Formula & Symmetry & System & Method & Remark & Result & experimental value \\
\hline
TlBF4 (thallium(I) tetrafluoroborate) & Pnma, no. 62 & - & r2SCAN meta-GGA & - & isochoric heat capacity (50 K) 55.2 J/(mol K); isochoric heat capacity (100 K) 72.6 J/(mol K); isochoric heat capacity (200 K) 93.6 J/(mol K); isochoric heat capacity (298 K) 109.8 J/(mol K); isochoric heat capacity (600 K) 133.8 J/(mol K); isochoric heat capacity (1000 K) 142.8 J/(mol K) & - \\
SnMoS2Te2 & P-6m2, no. 187 & - & PBEsol+DMFT & - & electronic heat capacity coefficient γ 2.754 mJ/(mol K²) & - \\
Sc2NiRu & P4/mmm, no. 123 & - & r2SCAN meta-GGA & - & energy above hull 0.0 meV/atom; cohesive energy 5.34 eV/atom; states at Fermi level 0.34 per eV per atom; unenhanced Sommerfeld coefficient 3.16 mJ/(mol K²); density 6.50 g/cm³ & - \\
Ni2In3 with 4/8 substitution of Ni atoms by Ag and 2/12 substitution of In atoms by Zn & - & - & r2SCAN meta-GGA & - & volume change on forming from the elements -5.84 %; heat of formation -0.117 eV/atom; energy above competing phases 0.029 eV/atom & - \\
Tb2Fe2CSi2 & C2/m, no. 12 & (010) facet, 3.9 Å thick layer & PBEsol+DMFT & - & electronic heat capacity coefficient γ 23.429 mJ/(mol K²) & - \\
Sc2MgAu4In & R-3m & - & r2SCAN meta-GGA & - & energy above hull 17 meV/atom; cohesive energy 3.98 eV/atom; states at Fermi level 0.42 per eV per atom; unenhanced Sommerfeld coefficient 7.92 mJ/(mol K²); density 11.25 g/cm³; formation energy with spin-orbit coupling -0.760 eV/atom & - \\
TaAu & Pmmn, no. 59 & - & PET-OMAD-S (machine-learned potential) & - & lowest optical phonon at the zone centre (negative if imaginary) 96.68 cm⁻¹; mean linear thermal expansion coefficient at 300 K 9.512 10⁻⁶/K; mean Grüneisen parameter at 300 K 2.438; heat capacity at constant pressure at 300 K 49.64 J/(mol K); entropy at 298.15 K 84.94 J/(mol K) & - \\
HfRu2Si2 & I4/mmm & - & PBEsol+DMFT & - & electronic heat capacity coefficient γ 3.765 mJ/(mol K²) & - \\
Pd4Cu2AgH3 & I4mm, no. 107 & temperature: 300 & self-consistent phonons (a learned potential corrected by r2SCAN+rVV10, on DFT's structure as the potential relaxed it when warm) & - & vibrational entropy at 300 K by SCPH in a potential corrected to r2SCAN 275 J/(mol K); temperature from which it is stable by SCPH in a potential corrected to r2SCAN 0.0 K; anharmonicity σ, without zero-point motion, at 300 K by SCPH in a potential corrected to r2SCAN 0.34 & - \\
Cs2AuZnO & P21/m, no. 11 & - & r2SCAN+rVV10 & - & energy above hull 31 meV/atom; cohesive energy 2.84 eV/atom; states at Fermi level 0.11 per eV per atom; unenhanced Sommerfeld coefficient 1.25 mJ/(mol K²); density 6.53 g/cm³; formation energy with spin-orbit coupling -0.848 eV/atom & - \\
Cs2BeVS4 & Fddd & - & r2SCAN+rVV10 & - & energy above hull 46 meV/atom; cohesive energy 4.18 eV/atom; states at Fermi level 0.36 per eV per atom; unenhanced Sommerfeld coefficient 6.80 mJ/(mol K²); density 3.31 g/cm³ & - \\
Ba2NF & R-3m, no. 166 & - & r2SCAN meta-GGA & - & lowest optical phonon at the zone centre (negative if imaginary) 58.32 cm⁻¹; mean linear thermal expansion coefficient at 300 K 19.53 10⁻⁶/K; mean Grüneisen parameter at 300 K 1.782; heat capacity at constant pressure at 300 K 97.72 J/(mol K); entropy at 298.15 K 155.32 J/(mol K) & - \\
Tb8CrTe13Cl & Cmc21, no. 36 & - & r2SCAN+rVV10 & - & energy above hull 0.0 meV/atom; states at Fermi level 0.04 per eV per atom; unenhanced Sommerfeld coefficient 2.1 mJ/(mol K²); density 7.68 g/cm³; net moment without 4f moments 2.99 μB per formula unit & - \\
CaRh2S6 & P-31m, no. 162 & - & PBEsol+DMFT & - & electronic heat capacity coefficient γ 7.200 mJ/(mol K²) & - \\
Y4CoPd3 & Pmm2, no. 25 & - & r2SCAN meta-GGA & - & energy above hull 47 meV/atom; cohesive energy 4.86 eV/atom; states at Fermi level 0.65 per eV per atom; unenhanced Sommerfeld coefficient 12.24 mJ/(mol K²); density 6.97 g/cm³ & - \\
YHfCu & I4/mmm, no. 139 & - & r2SCAN meta-GGA & - & energy above hull 67 meV/atom; cohesive energy 4.89 eV/atom; states at Fermi level 0.38 per eV per atom; unenhanced Sommerfeld coefficient 2.67 mJ/(mol K²); density 8.26 g/cm³; formation energy with spin-orbit coupling -0.096 eV/atom & - \\
RbCu4P3 & R-3m, no. 166 & - & PBEsol+DMFT & - & electronic heat capacity coefficient γ 8.744 mJ/(mol K²) & - \\
TbNi2Ge2 & I4/mmm, no. 139 & - & r2SCAN meta-GGA & - & energy above hull 0.0 meV/atom; states at Fermi level 0.61 per eV per atom; unenhanced Sommerfeld coefficient 7.25 mJ/(mol K²); density 8.80 g/cm³ & - \\
CaCuIrO5 & P1, no. 1 & - & r2SCAN meta-GGA & - & vibrational entropy (50 K) 12.8 J/(mol K); vibrational entropy (100 K) 44.8 J/(mol K); vibrational entropy (200 K) 112.0 J/(mol K); vibrational entropy (298 K) 168.0 J/(mol K); vibrational entropy (600 K) 289.6 J/(mol K); vibrational entropy (1000 K) 387.2 J/(mol K) & - \\
MgPd2Au & Fm-3m, no. 225 & - & r2SCAN meta-GGA & - & energy above hull 40 meV/atom; cohesive energy 3.83 eV/atom; states at Fermi level 0.20 per eV per atom; unenhanced Sommerfeld coefficient 1.84 mJ/(mol K²); density 11.29 g/cm³; formation energy with spin-orbit coupling -0.504 eV/atom & - \\
Hf2Ti4Ge3C3 & C2/c, no. 15 & - & r2SCAN meta-GGA & - & energy above hull 19 meV/atom; cohesive energy 6.38 eV/atom; states at Fermi level 0.40 per eV per atom; unenhanced Sommerfeld coefficient 11.3 mJ/(mol K²); density 7.87 g/cm³; formation energy with spin-orbit coupling -0.886 eV/atom & - \\
Mg2RhCoSb2 & Ibam, no. 72 & - & PBEsol+DMFT & - & electronic heat capacity coefficient γ 19.710 mJ/(mol K²) & - \\
Y3Co2Ga & P4/mmm & on the lattice of Sc3Co2Ga & PBEsol+DMFT & - & electronic heat capacity coefficient γ 12.810 mJ/(mol K²) & - \\
Mg2CoNi2Zn5 & P4/mbm, no. 127 & - & r2SCAN meta-GGA & - & energy above hull 85 meV/atom; cohesive energy 2.61 eV/atom; states at Fermi level 0.31 per eV per atom; unenhanced Sommerfeld coefficient 7.4 mJ/(mol K²); density 6.53 g/cm³ & - \\
Pd7In5 & C2/m, no. 12 & - & r2SCAN meta-GGA & - & energy above hull 98 meV/atom; cohesive energy 3.88 eV/atom; states at Fermi level 0.35 per eV per atom; unenhanced Sommerfeld coefficient 9.8 mJ/(mol K²); density 10.28 g/cm³ & - \\
Ti2VCN2 & I4/mmm, no. 139 & - & DFT (PBEsol) & - & lowest optical phonon at the zone centre (negative if imaginary) 227.2 cm⁻¹; mean linear thermal expansion coefficient at 300 K 6.884 10⁻⁶/K; mean Grüneisen parameter at 300 K 1.887; heat capacity at constant pressure at 300 K 110.04 J/(mol K); entropy at 298.15 K 90.96 J/(mol K) & - \\
Ba2Mg4ZnIn3 & P-4m2, no. 115 & - & r2SCAN meta-GGA & - & energy above hull 68 meV/atom; cohesive energy 2.26 eV/atom; states at Fermi level 0.64 per eV per atom; unenhanced Sommerfeld coefficient 15.1 mJ/(mol K²); density 4.44 g/cm³ & - \\
SrAg5Sn2 & Immm & - & r2SCAN meta-GGA & - & energy above hull 86 meV/atom; cohesive energy 2.99 eV/atom; states at Fermi level 0.38 per eV per atom; unenhanced Sommerfeld coefficient 7.12 mJ/(mol K²); density 7.81 g/cm³; formation energy with spin-orbit coupling -0.152 eV/atom & - \\
ZrTiVMn3 & P63mc, no. 186 & double counting: fixed, bands: pbesol, kelvin: 600 & PBEsol+DMFT at 600 K with a fixed double counting & - & magnetic ions' share of the states at the poorer edge of the gap by DMFT, taken as 0 if there is no gap or a wide band sets it 0.00 %; electronic heat capacity coefficient by DMFT 25.2 mJ/(mol K²) & - \\
amorphous Ge29Sb19Se29Te23 & - & - & r2SCAN+rVV10 & a learned potential made the glass & vibrational entropy at 300 K 5.34 k_B per atom; zero-point energy 22.4 meV/atom & - \\
TaW2Mo & P4mm, no. 99 & (110) facet, 4.5 Å thick layer & PBEsol+DMFT & - & electronic heat capacity coefficient γ 12.460 mJ/(mol K²) & - \\
Cr2GeC MAX phase & P63/mmc & - & r2SCAN meta-GGA & - & energy above hull 0.0 meV/atom; cohesive energy 4.66 eV/atom; states at Fermi level 0.71 per eV per atom; unenhanced Sommerfeld coefficient 6.68 mJ/(mol K²); density 6.57 g/cm³ & Sommerfeld coefficient = 26.12 mJ/(mol K²) (Cr2AlC type, specific heat), density = 6.88 g/cm³ \\